Simulation summary

| crystal | space group | method | result |
|---|---|---|---|
| Ca3Ni2Ga2 | Pbcm, #57 | r2SCAN meta-GGA | EFG Vzz (Ni) -3.47 ×10²¹ V/m²; (Vxx − Vyy)/Vzz at the Ni site 0.50; magnitude of the Ni quadrupole coupling constant 13.6 MHz; Ni NQR frequency ν_NQR (highest line) 7.07 MHz |
| Ag2CrTi2S6 | C2/m, #12 | r2SCAN meta-GGA | EFG Vzz (Ti) 2.21 ×10²¹ V/m²; (Vxx − Vyy)/Vzz at the Ti site 0.65; magnitude of the Ti quadrupole coupling constant 13.2 MHz; Ti NQR frequency ν_NQR (highest line) 2.70 MHz |
| Ba3Sr3Bi2N2 | P63/mmc | r2SCAN+rVV10 | EFG Vzz (Ba) 9.09 ×10²¹ V/m²; (Vxx − Vyy)/Vzz at the Ba site 0.79; magnitude of the Ba quadrupole coupling constant 51.9 MHz; Ba NQR frequency ν_NQR (highest line) 28.5 MHz; EFG Vzz (Sr) -20.1 ×10²¹ V/m²; (Vxx − Vyy)/Vzz at the Sr site 0.09 |
| BaLaCdTaO6 | Cm | r2SCAN meta-GGA | EFG Vzz (Ba) -10.9 ×10²¹ V/m²; (Vxx − Vyy)/Vzz at the Ba site 0.65; magnitude of the Ba quadrupole coupling constant 62.2 MHz; Ba NQR frequency ν_NQR (highest line) 33.2 MHz; EFG Vzz (La) -10.1 ×10²¹ V/m²; (Vxx − Vyy)/Vzz at the La site 0.34 |
| Ba2PtGaAl2 | P4mm, #99 | r2SCAN meta-GGA | EFG Vzz (Ga) 1.62 ×10²¹ V/m²; (Vxx − Vyy)/Vzz at the Ga site 0.00; magnitude of the Ga quadrupole coupling constant 6.69 MHz; Ga NQR frequency ν_NQR (highest line) 3.34 MHz; EFG Vzz (Al) 1.79 ×10²¹ V/m²; (Vxx − Vyy)/Vzz at the Al site 0.11 |
| BaCuIn | Pnma, #62 | r2SCAN meta-GGA | EFG Vzz (Ba) 5.84 ×10²¹ V/m²; (Vxx − Vyy)/Vzz at the Ba site 0.05; magnitude of the Ba quadrupole coupling constant 33.3 MHz; Ba NQR frequency ν_NQR (highest line) 16.7 MHz; EFG Vzz (Cu) 5.04 ×10²¹ V/m²; (Vxx − Vyy)/Vzz at the Cu site 0.31 |
| Hf3Zr3In2 | Pmmm, #47 | r2SCAN meta-GGA | EFG Vzz (In) -0.71 ×10²¹ V/m²; (Vxx − Vyy)/Vzz at the In site 0.93; magnitude of the In quadrupole coupling constant 13.2 MHz; In NQR frequency ν_NQR (highest line) 2.04 MHz |
| Mg5Al2Sb6 | Pbam, #55 | r2SCAN+rVV10 | EFG Vzz (Al) 0.37 ×10²¹ V/m²; (Vxx − Vyy)/Vzz at the Al site 0.33; magnitude of the Al quadrupole coupling constant 1.32 MHz; Al NQR frequency ν_NQR (highest line) 0.387 MHz |
| Zr2TaAg | Pmmm, #47 | r2SCAN meta-GGA | EFG Vzz (Zr) 2.36 ×10²¹ V/m²; (Vxx − Vyy)/Vzz at the Zr site 0.91; magnitude of the Zr quadrupole coupling constant 10.0 MHz; Zr NQR frequency ν_NQR (highest line) 2.70 MHz; EFG Vzz (Ta) 25.1 ×10²¹ V/m²; (Vxx − Vyy)/Vzz at the Ta site 0.74 |
| CsAg2LaCl6 | C2/c, #15 | r2SCAN+rVV10 | EFG Vzz (La) 9.32 ×10²¹ V/m²; (Vxx − Vyy)/Vzz at the La site 0.94; magnitude of the La quadrupole coupling constant 46.4 MHz; La NQR frequency ν_NQR (highest line) 9.01 MHz |
| Sr2RhPd3Sb4 | P-4m2, #115 | r2SCAN meta-GGA | EFG Vzz (Sr) -0.61 ×10²¹ V/m²; (Vxx − Vyy)/Vzz at the Sr site 0.89; magnitude of the Sr quadrupole coupling constant 4.53 MHz; Sr NQR frequency ν_NQR (highest line) 0.704 MHz; EFG Vzz (Rh) 0.19 ×10²¹ V/m²; (Vxx − Vyy)/Vzz at the Rh site 0.00 |
| proustite (Ag3AsS3) | - | r2SCAN meta-GGA | EFG Vzz (S) 12.7 ×10²¹ V/m²; (Vxx − Vyy)/Vzz at the S site 0.04; magnitude of the S quadrupole coupling constant 21.3 MHz; S NQR frequency ν_NQR (highest line) 10.7 MHz |
| Y2NiP | Amm2, #38 | r2SCAN meta-GGA | EFG Vzz (Ni) 3.80 ×10²¹ V/m²; (Vxx − Vyy)/Vzz at the Ni site 0.15; magnitude of the Ni quadrupole coupling constant 14.9 MHz; Ni NQR frequency ν_NQR (highest line) 7.47 MHz; EFG Vzz (P) -2.29 ×10²¹ V/m²; (Vxx − Vyy)/Vzz at the P site 0.14 |
| Ca2CoSi | R3m, #160 | r2SCAN+rVV10 | EFG Vzz (Co) 2.48 ×10²¹ V/m²; (Vxx − Vyy)/Vzz at the Co site 0.61; magnitude of the Co quadrupole coupling constant 25.2 MHz; Co NQR frequency ν_NQR (highest line) 5.19 MHz; EFG Vzz (Si) 4.36 ×10²¹ V/m²; (Vxx − Vyy)/Vzz at the Si site 0.05 |
| CaYCuTe2S | Cmcm, #63 | r2SCAN meta-GGA | EFG Vzz (Cu) -0.52 ×10²¹ V/m²; (Vxx − Vyy)/Vzz at the Cu site 0.57; magnitude of the Cu quadrupole coupling constant 2.79 MHz; Cu NQR frequency ν_NQR (highest line) 1.47 MHz; EFG Vzz (Te) 13.8 ×10²¹ V/m²; (Vxx − Vyy)/Vzz at the Te site 0.54 |
| RbPb2YCl8 | P2/m, #10 | r2SCAN+rVV10 | EFG Vzz (Rb) 2.91 ×10²¹ V/m²; (Vxx − Vyy)/Vzz at the Rb site 0.18; magnitude of the Rb quadrupole coupling constant 9.40 MHz; Rb NQR frequency ν_NQR (highest line) 4.73 MHz; EFG Vzz (Pb) 10.2 ×10²¹ V/m²; (Vxx − Vyy)/Vzz at the Pb site 0.99 |
| HfTiAs | Pnma | r2SCAN meta-GGA | EFG Vzz (Hf) 4.42 ×10²¹ V/m²; (Vxx − Vyy)/Vzz at the Hf site 0.92; magnitude of the Hf quadrupole coupling constant 360 MHz; Hf NQR frequency ν_NQR (highest line) 70.2 MHz; EFG Vzz (Ti) -1.73 ×10²¹ V/m²; (Vxx − Vyy)/Vzz at the Ti site 0.58 |
| Y2ZnTiO6 | P21/c | r2SCAN meta-GGA | EFG Vzz (Y) -8.11 ×10²¹ V/m²; (Vxx − Vyy)/Vzz at the Y site 0.56; EFG Vzz (Zn) 1.06 ×10²¹ V/m²; (Vxx − Vyy)/Vzz at the Zn site 0.51; magnitude of the Zn quadrupole coupling constant 3.13 MHz; Zn NQR frequency ν_NQR (highest line) 0.898 MHz |
| C7H6CuIN4 | C2, #5 | r2SCAN+rVV10 | EFG Vzz (I) -18.5 ×10²¹ V/m²; (Vxx − Vyy)/Vzz at the I site 0.28; magnitude of the I quadrupole coupling constant 308 MHz; I NQR frequency ν_NQR (highest line) 91.1 MHz |
| CsRb3Na2I6 | C2/m, #12 | r2SCAN+rVV10 | EFG Vzz (Cs) -5.02 ×10²¹ V/m²; (Vxx − Vyy)/Vzz at the Cs site 0.52; magnitude of the Cs quadrupole coupling constant 0.416 MHz; Cs NQR frequency ν_NQR (highest line) 0.087 MHz; EFG Vzz (Na) -0.20 ×10²¹ V/m²; (Vxx − Vyy)/Vzz at the Na site 0.77 |
| Rh2ZrGe | Cmcm, #63 | r2SCAN meta-GGA | EFG Vzz (Ge) 4.57 ×10²¹ V/m²; (Vxx − Vyy)/Vzz at the Ge site 0.50; magnitude of the Ge quadrupole coupling constant 21.7 MHz; Ge NQR frequency ν_NQR (highest line) 3.54 MHz |
| Zr2AgC | R-3m, #166 | r2SCAN meta-GGA | EFG Vzz (C) 0.16 ×10²¹ V/m²; (Vxx − Vyy)/Vzz at the C site 0.00 |
| Ba6Au2HI3 | C2/m, #12 | r2SCAN+rVV10 | EFG Vzz (H) -0.02 ×10²¹ V/m² |
| BaY2O4 | Pnma, #62 | r2SCAN meta-GGA | EFG Vzz (Ba) -9.90 ×10²¹ V/m²; (Vxx − Vyy)/Vzz at the Ba site 0.33; magnitude of the Ba quadrupole coupling constant 56.5 MHz; Ba NQR frequency ν_NQR (highest line) 28.8 MHz |